Within r²SCAN, Hf2CSb (P63/mmc) is found to have a cell volume per atom of 17 A^3/atom.
Within r²SCAN, magnesium cadmium oxide (Mg₂CdO₃) (P3̄m1) is found to have a cell volume per atom of 10 A^3/atom.